Simulation summary

At the r2SCAN level, AsGaRh2 in Pmc21, orthorhombic shows a net moment of 0.00 μB per atom.
At the r2SCAN level, TaTc3WZr in P3m1, trigonal shows a net moment of 0.00 μB per atom.
According to r2SCAN, BIr2Pt5 in P-6m2, hexagonal has a net moment of 0.06 μB per atom.
At the PBE level, Li2MgSi in Fm-3m, cubic shows a net moment of 0.00 μB per atom.
At the r²SCAN+rVV10 level, KCl3 in P-3c1 shows a net moment of 0.00 μB per atom.
According to r2SCAN, Na2BeSiO4 in Pmn21 has a net moment of 0.00 μB per atom.
According to r2SCAN, B2Be2Nb in P4/mbm, tetragonal has a net moment of 0.00 μB per atom.
At the r2SCAN level, FeRh2Zn in P4/mmm, tetragonal shows a net moment of 1.15 μB per atom.